DFT results

crystal & symmetry & method & conventional cell volume [Å³] & number of formula units Z \\
\hline
S1 Sb4 Se1 Te4 & Pm & rVV10 & 315.1 & 1 \\